Computed values

InAl2P2Sb (space group No. 8); PBEsol; unit cell volume (12 atoms) 295.5 Å³